crystal  symmetry  functional  remark  result
VNi5  #65  hybrid DFT (HSE06)  -  unit cell volume 128.0 Å³; number of formula units Z 2
Ca2Ni  #62  r²SCAN+rVV10  -  volume of the unit cell (Z = 4) 343.1 Å³
chalcopyrite CuBSe2  I-42d  DFT-PBEsol  -  conventional cell volume (16 atoms) 264.7 Å³; volume per atom 16.54 Å³
CoTiO3  #161  DFT (r2SCAN)  -  cell volume V (hexagonal axes, 30 atoms) 305.1 Å³; volume per atom 10.17 Å³
ZrW4N5  I4/m  MACE-MPA-0 (machine-learned potential)  -  volume of the conventional unit cell (20 atoms) 219.7 Å³; volume per atom 10.99 Å³
FeCo2PdNi4  #115  MACE-MPA-0 (machine-learned potential)  -  unit cell volume 93.71 Å³; number of formula units Z 1; volume per atom 11.71 Å³
Sr2CoO2Cl2  I4/mmm  r²SCAN+rVV10  -  unit-cell volume 243.6 Å³; number of formula units Z 2; volume per atom 17.40 Å³
ZrSe2  Fm-3m  DFT-PBE  -  cell volume V 287.4 Å³; number of atoms in the cell 12
CdSiSb2  #122  HSE06+D3  -  conventional cell volume 460.6 Å³; number of formula units Z 4
La2Ti2O5Se2  I4/mmm  DFT (r2SCAN)  -  unit cell volume 376.1 Å³; number of formula units Z 2
β-K2SO4-type Tl2SeO4  -  MS2  it relaxed far from the starting structure  volume of the unit cell 525.3 Å³; number of formula units Z 4
V5B6  #141  revTPSS  -  unit cell volume 376.6 Å³; number of formula units Z 4
NaLaTi2S6  P4/mmm  DFT-PBE  -  cell volume 213.9 Å³; number of atoms in the cell 10
Ca2ZrTiO6  #87  DFT (LDA)  -  unit cell volume (20 atoms) 234.1 Å³; volume per atom 11.70 Å³
Cr2Tl  I4/mmm  hybrid DFT (HSE06)  -  volume of the unit cell (Z = 2) 88.15 Å³
Nb2S2ICl  #44  DFT (r2SCAN)  -  unit cell volume 563.3 Å³; number of atoms in the cell 24